Simulation summary

1. Pb₆S₃SeTe₂ (No. 12): DFT-LDA volume of the conventional unit cell 655.4 Å³, number of atoms in the cell 24